DFT results

Task: estimate the r2SCAN+rVV10, against HSE06's band edges result for Bi on Te's site in Al2GeTe in I-42d.
Answer: acceptor transition level relative to the valence band maximum 0.22 eV and energy separation between the deepest defect level and the nearest band edge 0.22 eV

Task: estimate the a hydrogen-like model (on r2SCAN's band mass) result for indium at the tin position (In_Sn) in Be2SnGeP4 in No. 82 (remark: a hydrogen-like estimate).
Answer: acceptor transition level relative to the valence band maximum 0.04 eV and energy separation between the deepest defect level and the nearest band edge 0.04 eV

Task: estimate the r2SCAN, against HSE06's band edges result for phosphorus at the sulfur position (P_S) in MgZn3AlAsS4 in No. 1.
Answer: acceptor transition level relative to the valence band maximum 0.94 eV, energy separation between the deepest defect level and the nearest band edge 0.94 eV, acceptor-related photoluminescence band maximum ħω_max 1.79 eV and classical energy barrier to non-radiative capture at the defect 2.03 eV

Task: estimate the r2SCAN, against HSE06's band edges result for Zn on Al's site in Sr12Al14O33 in I-4.
Answer: acceptor transition level relative to the valence band maximum 1.22 eV and energy separation between the deepest defect level and the nearest band edge 1.22 eV

Q: What does a hydrogen-like model (on r2SCAN+rVV10's band mass) give for zinc at the antimony position (Zn_Sb) in Sb2Se2S in No. 166 (remark: a hydrogen-like estimate)?
A: The acceptor transition level relative to the valence band maximum is 0.00 eV and the energy separation between the deepest defect level and the nearest band edge is 0.00 eV.